{"compound": "HgLu2S4", "space_group": "Fd-3m, no. 227", "method": "DFT-r2SCAN", "unit cell volume [Å³]": 1361, "number of atoms in the cell": 56}
{"compound": "ordered In0.5Al0.5Sb", "space_group": "P3m1, no. 156", "method": "DFT-PBE", "volume of the unit cell [Å³]": 134.1, "number of atoms in the cell": 4}
{"compound": "Zr3Y5N8", "space_group": "R-3m, no. 166", "method": "DFT-r2SCAN", "volume of the conventional unit cell (hexagonal axes, Z = 3) [Å³]": 647.0}
{"compound": "Ge3Si5", "space_group": "Pmm2", "method": "DFT-PBEsol", "unit cell volume [Å³]": 168.8, "number of formula units Z": 1}
{"compound": "Sn2AlTlF8", "space_group": "P-1, no. 2", "method": "DFT-r2SCAN", "volume of the conventional unit cell [Å³]": 193.7, "number of formula units Z": 1}
{"compound": "In3AuSb2Te2", "space_group": "P-4m2, no. 115", "method": "optB86b-vdW", "unit cell volume [Å³]": 277.0, "number of formula units Z": 1}
{"compound": "Hf3As2S3", "space_group": "P-62m", "method": "PET-OMAD-S (machine-learned potential)", "volume of the unit cell (8 atoms) [Å³]": 158.7}
{"compound": "Cr5Ge3", "space_group": "I4/mcm", "method": "HSE06+D3", "cell volume [Å³]": 473.9, "number of formula units Z": 4}
{"compound": "HfAuNaO3", "space_group": "C2/m, no. 12", "method": "DFT-r2SCAN", "volume of the conventional unit cell [Å³]": 1987, "number of formula units Z": 24}
{"compound": "SnCo4Fe5", "space_group": "R-3m, no. 166", "method": "DFT-r2SCAN", "unit-cell volume (hexagonal axes, 30 atoms) [Å³]": 363.9}
{"compound": "Ni5CrTi6", "space_group": "Cmmm, no. 65", "method": "DFT-HSE06", "unit cell volume [Å³]": 322.9, "number of atoms in the cell": 24, "volume per atom [Å³]": 13.45}
{"compound": "LaAsO3", "space_group": "R-3m, no. 166", "method": "r2SCAN+rVV10", "cell volume (hexagonal axes, 30 atoms) [Å³]": 564.3}
{"compound": "Sr2IrNiO6", "space_group": "Fm-3m", "method": "MACE-MPA-0 (machine-learned potential)", "cell volume (Z = 4) [Å³]": 508.1}
{"compound": "Bi2Rh6As3", "space_group": "P-6m2, no. 187", "method": "DFT-PBE", "unit cell volume [Å³]": 188.8, "number of atoms in the cell": 11, "volume per atom [Å³]": 17.16}
{"compound": "AgNa2SbCl8", "space_group": "P2/m, no. 10", "method": "r2SCAN+rVV10", "volume of the conventional unit cell (12 atoms) [Å³]": 315.5}
{"compound": "Ga3CuPd4Ce2", "space_group": "P-4m2, no. 115", "method": "DFT-PBEsol", "unit cell volume (Z = 1) [Å³]": 180.2}